Mg2SiS4 (space group I-42m) by a fit to the RPA's screening (on r²SCAN's bands) → screening wave vector 1.20 Å⁻¹